DFT results

With r²SCAN, we obtain for Ca5AgO6 (space group C2/m) (remark: without LO-TO splitting) a highest Γ-point phonon frequency of 479 cm^-1.
Calculations on C17H10N5O8Te4 (space group No. 2) with r²SCAN+D3(BJ) yield a GH of 4.71 GPa, a VRH-averaged elastic modulus E of 12.70 GPa and a VRH Poisson's ratio of 0.347.
With r²SCAN, we obtain for NiO6Zn5 (space group No. 12) ([100]–[010] shear strain: +1.5%) a magnetic moment per atom of 0.17 μ_B/atom.
With r²SCAN, we obtain for BeLiN (space group No. 14) (T = 300 K) a frequency ω at which the normalized cumulative κL of 100 nm grains reaches 50% of 180 cm^-1 and a frequency ω at which the normalized cumulative κL of 100 nm grains reaches 90% of 493 cm^-1.